At the a learned potential level, amorphous Si74Al18La8 oxide shows a density (d) of 2.589 g/cm³, an atomic number density of 67.172 atoms/nm³ and a coordination number averaged over all cations of 4.235.
According to r2SCAN meta-GGA, Pt$_4$CuAl [P2$_1$/m, no. 11] has a crystal density of 16.82 g/cm³, a ΔE vs. competing phases of 35 meV/atom, a cohesive energy per atom of 5.55 eV per atom and a total DOS at the Fermi energy of 0.45 per eV per atom.
At the r2SCAN meta-GGA level, HfZr$_5$Al$_2$N$_2$ [Amm2, no. 38] shows a crystal density of 6.855 g/cm³, a nearest-neighbor distance averaged over all atoms of 2.390 Å, a lattice parameter along the a axis of 8.937 Å, a cell length b of 3.364 Å, a cell parameter along the c axis of 11.55 Å and a Hf–neighbour distance averaged over the 2 closest atoms of 2.270 Å.
At the r2SCAN0 level, Lu$_8$Y$_7$ScO$_{24}$ [P$\bar{3}$m1, no. 164] shows a crystal density of 7.09 g/cm³ and a ΔE vs. competing phases of 107 meV/atom.
At the r2SCAN meta-GGA level, Ruddlesden–Popper Sr$_3$Zr$_2$O$_7$ [Cmc2$_1$, no. 36] shows a crystal density of 5.21 g/cm³, a ΔE vs. competing phases of 7 meV/atom and a cohesive energy per atom of 6.54 eV per atom.
At the r2SCAN+rVV10 level, amorphous (SiO$_2$)$_{0.63}$(BaO)$_{0.37}$ (remark: a learned potential made the glass) shows a volumetric mass density of 3.81 g/cm³.
According to r2SCAN+rVV10, amorphous (ZrO$_2$)$_{0.67}$(TiO$_2$)$_{0.21}$(HfO$_2$)$_{0.12}$ (remark: a learned potential made the glass) has a volumetric mass density of 5.66 g/cm³.
According to r2SCAN meta-GGA, Sr$_4$ZnO$_5$ [C2/m, no. 12] has a crystal density of 5.13 g/cm³, a ΔE vs. competing phases of 19 meV/atom and a cohesive energy per atom of 4.98 eV per atom.
At the r2SCAN meta-GGA level, cubic perovskite BaNpO$_3$ shows a crystal density of 8.05 g/cm³.
At the r2SCAN+U level, Ag6NiF12 [R-3] shows a crystal density of 5.78 g/cm³.
At the r2SCAN meta-GGA level, CaAu$_6$Ga [P4/mmm, no. 123] (remark: elastically unstable) shows a crystal density of 13.2 g/cm³.
At the r2SCAN meta-GGA level, K2AcF5 [Cmcm] shows a crystal density of 4.38 g/cm³, a ΔE vs. competing phases of 100 meV/atom and a cohesive energy per atom of 4.87 eV per atom.